DFT (r2SCAN) predicts that YTi<sub>3</sub>Mo<sub>2</sub>Fe<sub>12</sub> [#189] has a unit cell volume of 495.0 Å³ and a number of atoms in the cell of 36.
SCAN+rVV10 gives Sn<sub>3</sub>GeSi<sub>10</sub> [#160] a unit cell volume (hexagonal axes, Z = 3) of 961.0 Å³.
r2SCAN+D3(BJ) predicts that HfSn4S3Se7 [P3m1] has a unit cell volume (Z = 1) of 375.9 Å³.
DFT-PBEsol predicts that Pb<sub>2</sub>SeTe [#166] has a unit cell volume (hexagonal axes) of 369.9 Å³ and a number of formula units Z of 3.
SevenNet-l3i5+D3(BJ) (machine-learned potential) predicts that K<sub>2</sub>CdF<sub>2</sub>Br<sub>2</sub> [#123] has a unit cell volume of 190.5 Å³ and a number of atoms in the cell of 7.
DFT-PBEsol gives AlB3N3P [Cm] a unit cell volume (Z = 2) of 158.0 Å³.
r2SCAN+U predicts that CuGaCr<sub>4</sub>O<sub>8</sub> [#216] has a unit cell volume (56 atoms) of 575.1 Å³.
r2SCAN+U gives LiCrV6O8 [P2/m] a unit cell volume (Z = 1) of 154.1 Å³ and a volume per atom of 9.630 Å³.
DFT-PBEsol gives Ta<sub>5</sub>Pd [#65] a unit cell volume (12 atoms) of 204.7 Å³.
MACE-MPA-0 (machine-learned potential) predicts that AuBi<sub>2</sub>Sb<sub>2</sub> [#41] has a unit cell volume (Z = 4) of 575.9 Å³ and a volume per atom of 28.80 Å³.
non-SCC DFTB (tight binding) predicts that α-cristobalite SiO2 [P41212] has a unit cell volume of 162.3 Å³ and a number of formula units Z of 4.
hybrid DFT (HSE06) gives Ta<sub>3</sub>W<sub>5</sub> [#229] a unit cell volume (Z = 2) of 263.4 Å³.
optB86b-vdW predicts that RhNiAl<sub>2</sub> [#51] has a unit cell volume (Z = 2) of 101.7 Å³ and a volume per atom of 12.71 Å³.
PBE+D3(BJ) predicts that Sn<sub>2</sub>GeSe<sub>6</sub> [#12] has a unit cell volume (Z = 2) of 437.8 Å³.
DFT (r2SCAN) gives NaInSe<sub>2</sub> [#122] a unit cell volume of 485.5 Å³, a number of formula units Z of 4 and a volume per atom of 30.34 Å³.
DFT (r2SCAN) gives Ti2Nb3Sn2 [C2/m] a unit cell volume of 260.8 Å³ and a number of formula units Z of 2.
DFT (r2SCAN) gives Sc3Mn4Ge4 [Immm] a unit cell volume (Z = 2) of 375.5 Å³.
vdW-DF2 predicts that CaMg<sub>2</sub>BN<sub>3</sub> [#139] has a unit cell volume (Z = 4) of 357.4 Å³.
DFT-PBEsol gives Nb<sub>2</sub>W [#139] a unit cell volume of 100.7 Å³ and a number of formula units Z of 2.
MACE-MPA-0 (machine-learned potential) predicts that Rb2In2As2O [C2/m] has a unit cell volume of 393.9 Å³ and a number of formula units Z of 2.
DFT-PBEsol predicts that SrZn<sub>2</sub>GaPb [#42] has a unit cell volume of 451.0 Å³ and a number of atoms in the cell of 20.
DFT (LDA) predicts that ScPtAgIn [#216] has a unit cell volume (Z = 4) of 275.8 Å³.
MACE-MPA-0 (machine-learned potential) gives YRh2Sn [I4/mmm] (remark: doubtful: it relaxed to a cell whose proportions differ from the given one's by over 8%) a unit cell volume (8 atoms) of 148.2 Å³ and a volume per atom of 18.52 Å³.
DFT (r2SCAN) gives Er<sub>2</sub>MgCo<sub>2</sub> [#65] a unit cell volume (Z = 2) of 208.8 Å³ and a volume per atom of 20.88 Å³.